{"formula": "Nb₂CAs MAX phase", "sg": "No. 194", "xc": "r²SCAN-L", "formation energy per atom [eV atom⁻¹]": -0.69}
{"formula": "SrYRh₂In₄", "sg": "No. 38", "xc": "r2SCAN meta-GGA", "interband ε2 at 0.5 eV": 48, "interband ε2 at 0.75 eV": 36, "interband ε2 at 1 eV": 28, "interband ε2 at 1.25 eV": 25, "interband ε2 at 1.5 eV": 17, "interband ε2 at 2 eV": 14}
{"formula": "BaRhBiO6", "sg": "P312", "case": "neutral O interstitial, 27-atom cell", "xc": "vdW-DF2", "total spin moment ms of the cell [Bohr magnetons]": 6, "highest spin magnetic moment among all atomic sites [Bohr magnetons]": 0.941}
{"formula": "D03 TaW₃", "xc": "r2SCAN meta-GGA", "mean linear thermal expansivity at 100 K [ppm/°C]": 3.1, "mean linear thermal expansivity at 200 K [ppm/°C]": 4.3, "mean linear thermal expansivity at 300 K [ppm/°C]": 4.6, "mean linear thermal expansivity at 400 K [ppm/°C]": 4.7, "mean linear thermal expansivity at 500 K [ppm/°C]": 4.7, "mean linear thermal expansivity at 700 K [ppm/°C]": 4.8}
{"formula": "LuScNb2O8", "sg": "Cm", "case": "on the lattice of LuAlNb2O8", "xc": "r2SCAN meta-GGA", "lowest zone-center optical phonon frequency (negative if imaginary) [1/cm]": 71.47}
{"formula": "PdPtS2", "sg": "Pmmm", "xc": "HSE06+SOC", "intrinsic Saa(600 K) [μV/K]": -95, "intrinsic Saa(900 K) [μV/K]": -1, "Seebeck coefficient along b at zero doping and T = 600 K [μV/K]": -290, "Seebeck coefficient along b at zero doping and T = 900 K [μV/K]": -242, "intrinsic Seebeck coefficient along the c axis at 600 K [μV/K]": -260, "intrinsic Seebeck coefficient along the c axis at 900 K [μV/K]": -193}
{"formula": "Y₅Sn₃P", "sg": "No. 193", "xc": "r2SCAN meta-GGA", "DOS at EF [per eV per atom]": 0.19}
{"formula": "RbAgCdTe₂", "sg": "No. 119", "xc": "r²SCAN+D4", "me* [m_e]": 0.17}
{"formula": "CaMgGe", "sg": "No. 62", "xc": "r2SCAN meta-GGA", "formation energy per atom [eV atom⁻¹]": -0.66}
{"formula": "La₃AsO", "sg": "No. 221", "case": "(211) surface", "xc": "r²SCAN+rVV10", "remark": "perhaps lowered by a distortion", "surface energy γ [J m⁻²]": 0.82}
{"formula": "La₈GeBi₃Te₄", "sg": "No. 166", "xc": "r²SCAN+rVV10", "Te 5s projected DOS at the Fermi level (states/eV per Te atom)": 0.003, "Te 5p projected DOS at the Fermi level (states/eV per Te atom)": 0.064}
{"formula": "C₄H₇NO₅", "sg": "No. 19", "xc": "r²SCAN+rVV10", "C 2p PDOS per atom integrated over occupied states": 2.2, "band center ε_2p − E_VBM of occupied C states [eV]": -5.84, "H 1s PDOS per atom integrated over occupied states": 0.5, "band center ε_1s − E_VBM of occupied H states [eV]": -6.68, "O 2p PDOS per atom integrated over occupied states": 4.7, "band center ε_2p − E_VBM of occupied O states [eV]": -3.61}